Computed values

Li2MnNpS4 [P2/m] by DFT (r2SCAN) → main component V_zz of the EFG tensor at Mn -0.67 ×10²¹ V/m², electric field gradient asymmetry η at the manganese nucleus 0.93, modulus of the manganese nuclear quadrupole coupling e²Qq/h 5.36 MHz, highest Mn NQR frequency 1.43 MHz